Calculated properties

At the LDA level, GeSb2Se2Te2 in I-4m2 shows a conventional cell volume of 379.2 Å³ and a number of atoms in the cell of 14.

According to vdW-DF-cx, CsCl-type TiRu has a conventional cell volume (2 atoms) of 28.54 Å³.

At the GGA-PBEsol level, InGaCdO4 in R3m, rhombohedral shows a conventional cell volume (hexagonal axes) of 266.9 Å³, a number of formula units Z of 3 and a volume per atom of 12.71 Å³.

According to r2SCAN+rVV10, Y8Ge3TeSe4 in R-3m, rhombohedral has a conventional cell volume (hexagonal axes, Z = 3) of 1208 Å³ and a volume per atom of 25.17 Å³.

According to r²SCAN, GaAl2N3 in P3m1, trigonal has a conventional cell volume (Z = 2) of 128.9 Å³.

According to HSE, Hg4MgSe4Te in Imm2 has a conventional cell volume of 602.2 Å³ and a number of atoms in the cell of 20.

At the GGA-PBEsol level, Ga5AlP6 in P3m1, trigonal shows a conventional cell volume (12 atoms) of 247.3 Å³.

According to GGA-PBEsol, TaCu2 in Cmcm, orthorhombic has a conventional cell volume of 163.2 Å³, a number of atoms in the cell of 12 and a volume per atom of 13.60 Å³.

At the r²SCAN level, LiScAuSn in F-43m shows a conventional cell volume (Z = 4) of 295.8 Å³.

At the MACE-MPA-0 (machine-learned potential) level, BiSb in Fm-3m, cubic shows a conventional cell volume of 260.2 Å³ and a number of formula units Z of 4.

At the r²SCAN level, LaMg4Ni2 in P4_2/mnm, tetragonal shows a conventional cell volume (Z = 2) of 280.3 Å³ and a volume per atom of 20.02 Å³.

According to r²SCAN, IrPtGeSi in Pmn2_1, orthorhombic has a conventional cell volume of 121.9 Å³ and a number of atoms in the cell of 8.

At the GGA-PBEsol level, CdMgZn4O6 in Cm shows a conventional cell volume (24 atoms) of 300.5 Å³.

At the r2SCAN+rVV10 level, KNiCl3 in Imma shows a conventional cell volume (20 atoms) of 431.2 Å³ and a volume per atom of 21.56 Å³.

According to r²SCAN, TiSn3S4Te4 in C2/m has a conventional cell volume of 669.9 Å³ and a number of formula units Z of 2.

According to r²SCAN, W3TcC4 in P-6m2, hexagonal has a conventional cell volume of 82.00 Å³, a number of atoms in the cell of 8 and a volume per atom of 10.25 Å³.